Mn2CoPt (Cmmm), on the lattice of Mn2CoNi
functional: PBEsol+DMFT
Sommerfeld coefficient: 25.076 mJ/(mol K²)

Ru2Ir3Co2 (C2/m), (001) surface, 15.6 Å film
functional: PBEsol+DMFT
Sommerfeld coefficient: 40.684 mJ/(mol K²)